1. Cd2ZnSe2S (Cmc2_1), F incorporated on the S sublattice, under the most favorable growth conditions for the defect: r2SCAN+rVV10 with HSE06 band edges defect formation energy with E_F halfway between the VBM and CBM 0.62 eV
2. Ca5Sn2As6 (Pbam), O incorporated on the As sublattice, 4h site at (0.07, 0.39, 0.5), under the most favorable growth conditions for the defect: r2SCAN+rVV10 with HSE06 band edges defect formation energy with E_F halfway between the VBM and CBM 1.41 eV
3. Sn(SeO3)2 (P2_1/c), Cl incorporated on the O sublattice, crystallographic site 4e at (0.08, 0.06, 0.74), synthesis conditions most favoring the defect: r2SCAN with HSE06 band edges defect formation energy with E_F halfway between the VBM and CBM 1.83 eV
4. InGa2Te3 (C2/m), Se incorporated on the Te sublattice, 4i site, fractional coordinates 0.47, 0, 0.68, growth regime where this defect forms most readily: r2SCAN+rVV10 with HSE06 band edges defect formation energy with E_F halfway between the VBM and CBM 0.11 eV